Simulation summary

alpha-cristobalite SiO2 by GGA-PBE (remark: doubtful: the reference from which the result counts may be unsound) -> cell volume V 170.0 Å³, number of formula units Z 4